Computed values

When ZrNiZn11 (space group C2/m) is calculated with r2SCAN, the real part of the dielectric function at 633 nm is 1.1 and the Im(ε) at 633 nm is 20.

We ran r2SCAN on Hf2TaC (space group C2, No. 5) and found that its D_calc is 13.69 g/cm^3, its energy relative to competing phases is 48 meV per atom, its cohesive energy (E_coh) is 7.61 eV atom⁻¹ and its DOS at the Fermi level is 0.72 per eV per atom.

When NbMoIr2Co4 (space group Amm2, No. 38) is calculated with HSE06 (remark: doubtful), the ΔE_f is -0.23 eV atom⁻¹.

We ran r2SCAN on CuMnVO4 (space group Cmcm, No. 63) and found that its maximum local magnetic moment is 4.09 μB, its J_s is 0.00 T and its energy gain of the FM state over the most stable alternative spin configuration is -16 meV per magnetic atom.

We ran r²SCAN+rVV10 on hexagonal NbB2(10-11) deposited on cubic ZnTe(110) and found that its shortest nearest-neighbour distance across the interface is 2.19 Å and its interfacial dipole energy is -0.15 eV.

When KFe(HPO3)2 (space group P63mc, No. 186) is calculated with HSE06, the calculated electronic band gap is 3.75 eV.

We ran PBEsol on Ge2BiInTe5 (space group Cm, No. 8) and found that its average volume per atom is 30.4 Å³/atom.

When S on O's site next to interstitial F in alpha-quartz SiO2 (space group P3221) is calculated with HSE06, the μ_spin(q = +1) is 0 μB, the μ_spin(q = 0) is 1 μB and the μ_spin(q = -1) is 0 μB.

We ran r2SCAN on EuAs2O6 (space group P-31m, No. 162) and found that its 5d-projected electron count per Eu site in the occupied bands is 0.7, its barycentre of the filled part of the Eu 5d band referenced to the Fermi energy is -6.82 eV, its 4f-projected electron count per Eu site in the occupied bands is 6.7, its barycentre of the filled part of the Eu 4f band referenced to the Fermi energy is -0.15 eV, its 4s-projected electron count per As site in the occupied bands is 0.7 and its barycentre of the filled part of the As 4s band referenced to the Fermi energy is -13.46 eV.

We ran r²SCAN+rVV10 on K3Sc3ZrSe8 (space group R-3m, No. 166) and found that its ab-plane hole mass is 0.38 m_e and its m_h* (∥ c) is 7.7 m_e.

When glassy In0.11Ge0.19Se0.7 is calculated with r²SCAN+rVV10 (remark: a learned potential made the glass), the material density is 4.563 g/cm^3, the tensile modulus is 17.571 GPa, the average coordination number Z is 2.773, the average bond length is 2.476 Å and the ΔE_f is -0.255 eV atom⁻¹.

When C14H23NOSi (space group P-1, No. 2) is calculated with r²SCAN+rVV10, the V_zz at the O nucleus is 17.0 ×10²¹ V/m², the asymmetry parameter of the electric field gradient at O is 0.37, the magnitude of C_Q(O) is 10.5 MHz and the highest pure quadrupole resonance frequency of oxygen is 3.07 MHz.

When substitutional C on the O site (CO) in wurtzite BeO (space group P63mc, No. 186) is calculated with r²SCAN with HSE06 band edges, the unpaired electron count at charge +4 is 0.00, the unpaired electron count at charge +3 is 1, the unpaired electron count at charge +2 is 0.00, the unpaired electron count at charge +1 is 3, the unpaired electron count at charge 0 is 2 and the unpaired electron count at charge -1 is 1.

We ran PBEsol on Sc4Au2CuGa (space group R-3m, No. 166) and found that its C33 is 181.1 GPa, its C44 is 36.58 GPa, its Hill-averaged Poisson ratio is 0.331, its longitudinal wave speed c_L in a polycrystal is 4.444 km/s, its S-wave velocity of the polycrystalline material is 2.235 km/s and its Debye temperature from elastic wave velocities is 283.3 K.

When V deposited on H-terminated diamond(110) is calculated with r²SCAN with HSE06 band edges (remark: this method failed its lab check), the Schottky barrier Φ_n is 4.85 eV and the Schottky barrier Φ_p is 0.45 eV.

When Mg10Si3O14F4 (space group Pnnm, No. 58) is calculated with r2SCAN, the pressure coefficient of the band gap dE_g/dP is 61.5 meV/GPa, the calculated ∂E_g/∂(ln V) is -9.40 eV, the calculated hydrostatic deformation potential of the lowest direct gap (dE/d ln V) is -9.44 eV and the inverse volume compressibility is 153 GPa.

When Pb4CdS4Te (space group I4/m) (+1% uniaxial strain along [100], other dimensions held) is calculated with MS1, the calculated E_g (direct) is 1.191 eV.

When Sr3Al2Sb4 (space group C2/c, No. 15) is calculated with r²SCAN+rVV10, the mean net atomic charge of Sr from Bader analysis is 1.43 e, the mean net atomic charge of Al from Bader analysis is 1.71 e and the mean net atomic charge of Sb from Bader analysis is -1.93 e.

When LaRh6Sn3Si (space group P-6m2, No. 187) is calculated with r2SCAN, the plasma frequency ω_p is 3.03 eV, the √⟨v_F²⟩ is 3.52 ×10⁵ m/s, the ρλ is 21.9 ×10⁻¹⁶ Ω m², the smallest principal plasma frequency is 2.97 eV, the largest principal plasma frequency is 3.13 eV and the ρ × λ (best axis) is 21.8 ×10⁻¹⁶ Ω m².

When ScTi2N3 (space group Immm, No. 71) is calculated with r2SCAN, the superconducting Tc (mu* = 0.10) is 6.8 K and the superconducting Tc (mu* = 0.16) is 2.5 K.

When cubic MgSe(100) deposited on trigonal CaMg2As2(0001) is calculated with r²SCAN+rVV10, the work of separation is 0.67 J m⁻², the shortest nearest-neighbour distance across the interface is 2.67 Å and the interfacial dipole energy is 0.36 eV.

We ran r2SCAN on AgCuInF6 (space group C2/c) and found that its G is 13.6 GPa, its tensile modulus is 37.1 GPa, its Poisson ratio is 0.36, its D_calc is 5.03 g/cm^3, its inverse volume compressibility is 36.1 GPa and its elastic anisotropy index Aᵁ is 1.4.

When La3InS6 (space group P21212, No. 18) is calculated with r²SCAN shifted to the HSE06 gap, the refractive index n (λ → ∞) is 2.60, the optical permittivity ε_opt is 6.77, the 589 nm refractive index is 2.82, the double refraction at long wavelengths is 0.045, the refractive-index anisotropy at 589 nm is 0.081 and the photon energy at which the direct absorption coefficient reaches 1 μm⁻¹ is 2.45 eV.

When Tm2S3 (space group R-3c, No. 167) (evaluated at temperature T = 600 K) is calculated with r2SCAN, the a-axis phonon thermal conductivity κ_ph is 2.7 W/mK, the κ_ph ∥ b is 2.7 W/mK and the κ_lat (c axis) is 3.4 W/mK.